Calculated properties

According to HSE06, orthorhombic lanthanum yttrium molybdenum oxide LaYMoO6 (Aea2, no. 41) has a calculated least direct gap of 3.87 eV.
At the HSE06 level, orthorhombic thallium lead chloride TlPbCl3 (Cmcm, no. 63) shows a calculated least direct gap of 3.81 eV.